Simulation summary

With PBEsol, we obtain for Al4N3Sb (Pmm2) an electronic DOS in a window of about ±0.2 eV centered on the Fermi energy of 0.134 states/eV per atom.

Calculations on AgCu9 (100) (Cmmm) (7.3 Å thick layer) with r2SCAN+SOC (remark: doubtful: the k-mesh, or the interpolation on it, may be too coarse) yield an electronic DOS in a window of about ±0.2 eV centered on the Fermi energy of 0.293 states/eV per atom.

Calculations on Po (R-3m) with optB88-vdW (remark: doubtful) yield an electronic DOS in a window of about ±0.2 eV centered on the Fermi energy of 0.613 states/eV per atom and an average vF of 15.22 10⁵ m/s.

Calculations on Ba4Rh2AuZn (11-20) (P-6m2) (4.5 Å thick layer) with LDA yield an electronic DOS in a window of about ±0.2 eV centered on the Fermi energy of 0.808 states/eV per atom.

With HISS+SOC, we obtain for NiAl (nickel monoaluminide) (P213) an electronic DOS in a window of about ±0.2 eV centered on the Fermi energy of 0.239 states/eV per atom.

Calculations on Mn2CoFe3 (Cmmm) with PBEsol yield an electronic DOS in a window of about ±0.2 eV centered on the Fermi energy of 1.516 states/eV per atom, a spin polarisation in the vicinity of the Fermi level of 2.43 % and a largest on-site spin moment of 1.046 μB.

Calculations on a slab model of the (11-20) surface of Ni2CuIn2 (~8 Å thick, indexed on the ordered crystal's axes, outermost In replaced by Ag) with PBEsol (remark: doubtful) yield an electronic DOS in a window of about ±0.2 eV centered on the Fermi energy of 0.504 states/eV per atom.

With r²SCAN, we obtain for Mg3ZrRh4 (P4/mmm) an electronic DOS in a window of about ±0.2 eV centered on the Fermi energy of 0.356 states/eV per atom.

Calculations on ZnZr2N (R-3m) with HISS yield an electronic DOS in a window of about ±0.2 eV centered on the Fermi energy of 0.316 states/eV per atom and an average vF of 5.715 10⁵ m/s.

Calculations on Sc4Fe (I4/m) (+1.5% axial strain in the [001] direction) with r²SCAN yield an electronic DOS in a window of about ±0.2 eV centered on the Fermi energy of 0.906 states/eV per atom, a ΔE vs. the undeformed cell of 1.993 meV per atom and a uniaxial stress (+ tensile, − compressive) of 1.810 GPa.

With HSE06, we obtain for Ti6RuRh (I4/mmm) (on the lattice of Zr6RuRh) an electronic DOS in a window of about ±0.2 eV centered on the Fermi energy of 0.846 states/eV per atom, a Hill shear modulus of 40.32 GPa, an E_Hill of 94.55 GPa, an elastic stiffness coefficient c11 of 112.0 GPa, an elastic stiffness coefficient c12 of 34.57 GPa and an elastic stiffness coefficient c13 of 15.58 GPa.

With vdW-DF-cx, we obtain for Ca3LaSe4 (Cmmm) an electronic DOS in a window of about ±0.2 eV centered on the Fermi energy of 0.283 states/eV per atom.

With PBEsol, we obtain for Nd2InGa (P4/mmm) (at the lattice parameters of La2InGa) (remark: doubtful) an electronic DOS in a window of about ±0.2 eV centered on the Fermi energy of 2.732 states/eV per atom and an average vF of 0.915 10⁵ m/s.

Calculations on Zr2NbMoC3 (R3m) (at the lattice parameters of Ta2NbMoC3) with r2SCAN+D3(BJ)+SOC yield an electronic DOS in a window of about ±0.2 eV centered on the Fermi energy of 0.400 states/eV per atom.

With HSE06, we obtain for Co3GaC (Pm-3m) (remark: doubtful: the average over energy may be far from the value at the Fermi level itself, and can even change the other way) an electronic DOS in a window of about ±0.2 eV centered on the Fermi energy of 0.230 states/eV per atom.

With r²SCAN, we obtain for Hf3Pt2NiAl3 (10-10) (P-62m) (18.3 Å thick layer) (remark: doubtful) an electronic DOS in a window of about ±0.2 eV centered on the Fermi energy of 0.426 states/eV per atom.

With PBEsol+D3(BJ), we obtain for LaAuCuGa2 (P4/nmm) (+1% biaxial strain in the (001) plane, other dimensions held) an electronic DOS in a window of about ±0.2 eV centered on the Fermi energy of 0.604 states/eV per atom.

Calculations on RuW2N3 (Cm) with HSE06 yield an electronic DOS in a window of about ±0.2 eV centered on the Fermi energy of 0.205 states/eV per atom.

Calculations on Sc2SbSe (R3m) with rSCAN yield an electronic DOS in a window of about ±0.2 eV centered on the Fermi energy of 0.665 states/eV per atom and an average vF of 2.883 10⁵ m/s.

Calculations on the (11-20) surface of ZnInF6 (R-3) (7.9 Å film) with r2SCAN+rVV10+SOC yield an electronic DOS in a window of about ±0.2 eV centered on the Fermi energy of 0.722 states/eV per atom.

With PBEsol, we obtain for Sc2Cr2CSi2 (C2/m) (+3% axial strain in the [001] direction) an electronic DOS in a window of about ±0.2 eV centered on the Fermi energy of 0.398 states/eV per atom, a ΔE vs. the undeformed cell of 5.826 meV per atom and a uniaxial stress (+ tensile, − compressive) of 4.520 GPa.

Calculations on Zr5Ru4In (P4/mmm) (-1.2% axial strain in the [100] direction) with mBEEF (remark: doubtful) yield an electronic DOS in a window of about ±0.2 eV centered on the Fermi energy of 0.366 states/eV per atom.

Calculations on Pt4Ni4Ga (I4/mmm) with HSEsol yield an electronic DOS in a window of about ±0.2 eV centered on the Fermi energy of 0.335 states/eV per atom, a spin polarisation in the vicinity of the Fermi level of -39.68 % and a largest on-site spin moment of 0.996 μB.

With WC, we obtain for BaAgAl2Si (Imm2) (at the lattice parameters of BaMgAl2Si) an electronic DOS in a window of about ±0.2 eV centered on the Fermi energy of 0.321 states/eV per atom.

Calculations on 1T-TaSe2 (P-3m1) with vdW-DF-C09 yield an electronic DOS in a window of about ±0.2 eV centered on the Fermi energy of 0.505 states/eV per atom and an average vF of 5.387 10⁵ m/s.

With LDA, we obtain for ZrTiTe4 (P2/m) (-1% axial strain in the [001] direction) (remark: doubtful) an electronic DOS in a window of about ±0.2 eV centered on the Fermi energy of 0.379 states/eV per atom.

Calculations on HfCuSi2 (P4/nmm) (under biaxial strain of +2.4% in the (001) plane, other dimensions fixed) with MGGAC yield an electronic DOS in a window of about ±0.2 eV centered on the Fermi energy of 0.395 states/eV per atom.

With HSE06, we obtain for CaNi2B2 (C2/c) an electronic DOS in a window of about ±0.2 eV centered on the Fermi energy of 0.145 states/eV per atom.

Calculations on TiAuZn2 (110) (F-43m) (4.4 Å thick layer) with r²SCAN yield an electronic DOS in a window of about ±0.2 eV centered on the Fermi energy of 0.922 states/eV per atom.

Calculations on Zr2ZnAl (I4/mmm) with AM05 yield an electronic DOS in a window of about ±0.2 eV centered on the Fermi energy of 0.730 states/eV per atom and an average vF of 4.213 10⁵ m/s.

With LDA, we obtain for fcc calcium metal an electronic DOS in a window of about ±0.2 eV centered on the Fermi energy of 1.239 states/eV per atom, an average vF of 3.170 10⁵ m/s, a Hill shear modulus of 7.49 GPa, an E_Hill of 19.89 GPa, an elastic stiffness coefficient c11 of 23.84 GPa and an elastic stiffness coefficient c12 of 16.85 GPa. As measured, Ca (Fm-3m) has a shear modulus of 7.9 GPa (α (A1), 298 K), a Young's modulus of 19.5 GPa, a C11 of 22.8 GPa (single crystal) and a C12 of 18 GPa.

Calculations on KHf2Cl6 (P-31m) with LDA yield an electronic DOS in a window of about ±0.2 eV centered on the Fermi energy of 0.811 states/eV per atom.